Calculated properties

monoclinic Pd2Au2Ag3 in C2/m, no. 12 by GGA-PBEsol (remark: without LO-TO splitting) => highest-frequency Γ mode without LO–TO splitting 180 cm⁻¹
PrOs4As12 in Im-3 by r²SCAN (remark: 4f levels left out) => calculated electronic band gap 0.0 eV [experiment: band gap 0 eV (filled skutterudite, a metal, no gap)]